Calculated properties

Q: What does r2SCAN+rVV10 give for the tantalum(110)/lanthanum oxychloride (001) (matlockite type) interface (remark: this method failed a lab check: a work of adhesion's change between two substrates)?
A: The work of separation is 0.670 J/m², the work of adhesion (at most twice the metal's surface energy) is 0.673 J/m² and the contact angle is 140 degrees.

Q: What does r2SCAN+rVV10 give for the molybdenum(110)/palladium silicide (10−11) (Fe2P type) interface?
A: The work of separation is 3.67 J/m², the work of adhesion (at most twice the metal's surface energy) is 3.67 J/m², the contact angle is 85 degrees and the spacing is 1.93 Å.

Task: estimate the r2SCAN+rVV10 result for a film of Ia-3 magnesium phosphide (110) on P4_2/mnm manganese(II) fluoride (100).
Answer: work of separation 1.32 J/m², shortest distance across 1.91 Å and interface dipole -0.33 eV

Q: What does r2SCAN+rVV10 give for P21/m ZrSe3(001) on C2/c SrAl4O7(100)?
A: The work of separation is 0.31 J/m², the shortest distance across is 2.95 Å and the interface dipole is 0.03 eV.

Task: estimate the r2SCAN+rVV10 result for a film of P6_222 tantalum digermanide (0001) on R-3 barium hexafluorostannate (11-20) (remark: this method failed a lab check: work of separation).
Answer: work of separation 1.17 J/m²

Q: What does r2SCAN+rVV10 give for a film of Pm-3m LuMg(111) on P-3m1 lanthanum oxide (0001) (remark: this method failed a lab check: work of separation)?
A: The work of separation is 1.53 J/m².

Task: estimate the r2SCAN+rVV10 result for a film of I4/mmm indium(110) on P4_12_12 Ti5Si4(001).
Answer: work of separation 2.17 J/m², shortest distance across 2.72 Å and contact potential 0.501 eV

Task: estimate the r2SCAN+rVV10 result for P63/mmc BN(0001) on Pnma Sb2S3(100).
Answer: work of separation 0.25 J/m², shortest distance across 3.15 Å and interface dipole -0.11 eV

Task: estimate the r2SCAN+rVV10 result for a film of Cmcm strontium pyrotantalate (010) on Pm-3m strontium titanate (110).
Answer: work of separation 1.08 J/m², shortest distance across 2.39 Å and interface dipole -0.31 eV

Q: What does r2SCAN+rVV10 give for a film of F-43m zinc selenide (110) on Ia-3 lanthanum oxide (110)?
A: The work of separation is 1.21 J/m², the shortest distance across is 1.93 Å and the interface dipole is 2.82 eV.

Q: What does r2SCAN+rVV10 give for a film of P2_1/m hafnium triselenide (001) on P4_2/mnm titanium dioxide (110)?
A: The work of separation is 0.283 J/m², the shortest distance across is 2.91 Å and the interface dipole is -0.187 eV.

Task: estimate the r2SCAN+rVV10 result for TiTaS4 (2L) (remark: this method failed a lab check: work of separation).
Answer: work of separation 0.339 J/m²

Q: What does r2SCAN+rVV10 give for a film of P6_3/mmc titanium aluminum carbide 312 (0001) on Fm-3m tantalum nitride (100)?
A: The work of separation is 3.79 J/m², the shortest distance across is 2.03 Å and the contact potential is 1.73 eV.

Q: What does r2SCAN+rVV10 give for a film of Cmce gallium(100) on Pnma germanium selenide (100) (remark: this method failed a lab check: work of separation)?
A: The work of separation is 0.553 J/m².

Q: What does r2SCAN+rVV10 give for a film of P-31m cadmium metaarsenate (10-12) on P4_2/mnm iron(II) fluoride (001)?
A: The work of separation is 1.08 J/m², the shortest distance across is 1.95 Å and the interface dipole is 0.93 eV.

Task: estimate the r2SCAN+rVV10 result for a film of Pm-3m ZrRu(110) on Pm-3m TaIr3(110).
Answer: work of separation 5.03 J/m², shortest distance across 2.57 Å and contact potential -0.217 eV